Q: What does PBEsol give for Ca2RuCu3O6 in C2/m (on the lattice of Ca2RuAg3O6)?
A: The calculated band gap is 0.00 eV.

Task: estimate the r²SCAN+rVV10 result for Nb3InBi in I4mm.
Answer: magnetization M 0.00 μB/atom